β-indium monoselenide by TASK -> computed direct–fundamental bandgap difference (TASK) 0.00 eV